| formula | symmetry | system | functional | mean relative phonon linewidth at 300 K (BTE, r2SCAN+U) [%] | relative contribution of phonon coherences to the lattice thermal conductivity at 300 K (BTE, r2SCAN+U) [%] |
|---|---|---|---|---|---|
| tetragonal ZnCrTeO6 | #102 | temperature: 300 | Boltzmann equation in r2SCAN+U | 1.92 | 6.64 |